Calculated properties

Compound & Symmetry & Case & Theory & Remark & Result \\
\hline
Au1 Pd1 Zn1 & Cm, monoclinic & - & AM05 & - & density of states within about 0.2 eV of the Fermi level 0.226 states/eV per atom \\
wurtzite-stannite Ag2HgSnS4 & - & Bi replacing Sn, 1 of 4 replaced & PET-OMat-S (machine-learned potential) & - & substitution energy 1.2 eV \\
Hf1 Pb1 Se4 Tl2 & C2/c, monoclinic & - & r2SCAN+rVV10 & - & elastic constant (C44) 35.0 GPa; elastic constant (C55) 33.3 GPa; elastic constant (C66) 21.4 GPa; elastic constant (C15) -9.2 GPa; elastic constant (C25) 11.8 GPa; elastic constant (C35) -7.8 GPa \\
Ba1 Ca4 Cu2 N4 & P4/ncc, tetragonal & evaluated at temperature T = 300 K & DFT (r2SCAN) & - & median free path (heat carriers) 27 nm; median speed (heat carriers) 2.4 km/s; median lifetime (heat carriers) 13 ps \\
YCd4O(BO3)3 & Cm & holes & r2SCAN with spin–orbit coupling & - & highest power factor over relaxation time (300 K) 7.9 ×10¹⁰ W/(m K² s); highest power factor over relaxation time (600 K) 12 ×10¹⁰ W/(m K² s); highest power factor over relaxation time (900 K) 14 ×10¹⁰ W/(m K² s) \\
Zr3Ni4Bi4 & I-42m & - & DFT (r2SCAN) & - & energy above hull 0.0 meV/atom; cohesive energy 4.52 eV/atom; density 9.48 g/cm³; formation energy with spin-orbit coupling -0.399 eV/atom \\
Ge1 Mn1 Ru2 & P4/mmm, tetragonal & - & DFT (r2SCAN) & - & magnetisation 0.68 T; spin polarisation at Fermi level 48 % \\
C4H8CdCl2N8 & P21/c & - & r2SCAN+rVV10 & - & field gradient Vzz (Cd) -5.56 ×10²¹ V/m²; field gradient's asymmetry (Cd) 0.20; field gradient Vzz (Cl) -6.38 ×10²¹ V/m²; field gradient's asymmetry (Cl) 0.29; quadrupole coupling size (Cl) 12.6 MHz; highest NQR line (Cl) 6.39 MHz \\
Mo3 Se8 Zr1 & P-3m1, trigonal & at the lattice parameters of Hf3ZrSe8 & SOGGA & - & magnetic moment 0.0 μB per atom \\
K2BiInS4 & P2/m & - & r2SCAN+rVV10 & - & quadrupole coupling size (In) 37.4 MHz; highest NQR line (In) 6.18 MHz \\
Bi5 Se8 & F-43m, cubic & - & r2SCAN+rVV10 & - & density 6.48 g/cm³; energy above competing phases 113 meV/atom; cohesive energy 2.93 eV/atom; states at Fermi level 0.38 per eV per atom \\
Au3 V1(100) surface & P4/nmm, tetragonal & slab thickness = 6.2 Å & DFT (LDA) & doubtful: it includes the strain energy of another functional's geometry & surface energy 1.9 J/m² \\
Cl5 Cs2 Nb1 O1 & I4mm, tetragonal & Se replacing Cl (site 1 of 2), 1 of 20 replaced & DFT (LDA) & - & net spin moment of the cell 1 μB; largest spin moment on one atom 0.756 μB \\
Mg2Ni6C & Fm-3m & - & DFT (r2SCAN) & metallic, and in good metals electrons carry most of the heat & bulk over shear modulus 2.15; longitudinal sound speed 6.35 km/s; transverse sound speed 3.40 km/s; mean sound speed 3.80 km/s; Debye temperature 509 K; minimum lattice thermal conductivity 1.5 W/(m K) \\
indium impurity on the Si site at the C49 TiSi2(010)/Si(001) interface & - & 1.69×10¹⁴ atoms/cm² & DFT (r2SCAN) & a nearly equal site gives another shift; an idealized interface; this method failed its lab check & electron barrier 0.56 eV; hole barrier 0.22 eV \\
Ba1 Cd1 S2 & R-3m, rhombohedral & - & PET-OMat-S (machine-learned potential) & - & lowest optical phonon at the zone centre (negative if imaginary) 57.23 cm⁻¹ \\